Simulation summary

According to DFT-LDA, MgPSe3 (R-3) has an energy of formation of -0.62 eV/atom.